DFT results

Al$_5$CaPt$_3$ [Pnma, No. 62]; r2SCAN; theoretical band gap with spin-orbit coupling: 0.00 eV
Mg$_{0.25}$Cd$_{0.75}$SiAs$_2$ [I-42d, No. 122], chemically disordered alloy; HSE06; theoretical band gap with spin-orbit coupling: 1.62 eV
Pd2Bi [Cmc21]; r2SCAN; theoretical band gap with spin-orbit coupling: 0.00 eV; vs measured: Pd2Bi (B8_1, P63/mmc): band gap 0 eV (a metal, no gap)
SrAuAs [P-6m2]; r²SCAN+rVV10; theoretical band gap with spin-orbit coupling: 0.00 eV